Simulation summary

Ir₄S₃OCl₄ (P3m1, #156); HSE06+D3; calculated E_gap 2.6 eV